Formula  Symmetry  Method  Result
La2YbNiPt2Pb3  Amm2, No. 38  r2SCAN meta-GGA  energy above hull 4 meV/atom; cohesive energy 4.65 eV/atom; states at Fermi level 0.78 per eV per atom; unenhanced Sommerfeld coefficient 16.56 mJ/(mol K²); density 11.89 g/cm³; formation energy with spin-orbit coupling -0.819 eV/atom
V4CAs2  Pbam  r2SCAN meta-GGA  energy above hull 44 meV/atom; cohesive energy 5.17 eV/atom; states at Fermi level 0.54 per eV per atom; unenhanced Sommerfeld coefficient 8.96 mJ/(mol K²); density 6.65 g/cm³
Pt-Au-Zn compound PtAu6Zn10  P-31m, No. 162  r2SCAN meta-GGA  energy above hull 39 meV/atom; cohesive energy 2.64 eV/atom; states at Fermi level 0.24 per eV per atom; unenhanced Sommerfeld coefficient 9.5 mJ/(mol K²); density 12.59 g/cm³; formation energy with spin-orbit coupling -0.240 eV/atom
La3AsPO  P2_1/m, No. 11  r2SCAN+rVV10  energy above hull 33 meV/atom; cohesive energy 5.92 eV/atom; states at Fermi level 0.36 per eV per atom; unenhanced Sommerfeld coefficient 5.10 mJ/(mol K²); density 5.49 g/cm³
Y4P2SeS  P2/m, No. 10  r2SCAN meta-GGA  energy above hull 6 meV/atom; cohesive energy 5.68 eV/atom; states at Fermi level 0.33 per eV per atom; unenhanced Sommerfeld coefficient 6.24 mJ/(mol K²); density 4.82 g/cm³
CoIr  C2/m  r2SCAN meta-GGA  energy above hull 11 meV/atom; cohesive energy 5.91 eV/atom; states at Fermi level 0.92 per eV per atom; unenhanced Sommerfeld coefficient 4.32 mJ/(mol K²); density 16.29 g/cm³; formation energy with spin-orbit coupling 0.005 eV/atom
Sc4BiPTe2  P2/m  r2SCAN meta-GGA  energy above hull 71 meV/atom; cohesive energy 4.58 eV/atom; states at Fermi level 0.52 per eV per atom; unenhanced Sommerfeld coefficient 9.84 mJ/(mol K²); density 5.79 g/cm³; formation energy with spin-orbit coupling -1.283 eV/atom
strontium palladium phosphide SrPd4P2  P4_2/mnm, No. 136  r2SCAN meta-GGA  energy above hull 47 meV/atom; cohesive energy 4.33 eV/atom; states at Fermi level 0.51 per eV per atom; unenhanced Sommerfeld coefficient 8.33 mJ/(mol K²); density 8.14 g/cm³
Ta3Mn2Fe  P4/mmm  r2SCAN meta-GGA  energy above hull 26 meV/atom; cohesive energy 5.92 eV/atom; states at Fermi level 0.57 per eV per atom; unenhanced Sommerfeld coefficient 8.10 mJ/(mol K²); density 13.84 g/cm³; formation energy with spin-orbit coupling -0.107 eV/atom
YIrAl4Ge2  R-3m  r2SCAN meta-GGA  energy above hull 0.0 meV/atom; cohesive energy 4.86 eV/atom; states at Fermi level 0.24 per eV per atom; unenhanced Sommerfeld coefficient 4.56 mJ/(mol K²); density 5.77 g/cm³; formation energy with spin-orbit coupling -0.687 eV/atom
AgBiCuO4  Imma  r2SCAN meta-GGA  energy above hull 94 meV/atom; cohesive energy 3.59 eV/atom; states at Fermi level 0.09 per eV per atom; unenhanced Sommerfeld coefficient 1.47 mJ/(mol K²); density 7.72 g/cm³; formation energy with spin-orbit coupling -0.604 eV/atom
Y11Au4Al9  Cmmm  r2SCAN meta-GGA  energy above hull 54 meV/atom; cohesive energy 4.42 eV/atom; states at Fermi level 0.53 per eV per atom; unenhanced Sommerfeld coefficient 30.0 mJ/(mol K²); density 6.01 g/cm³; formation energy with spin-orbit coupling -0.630 eV/atom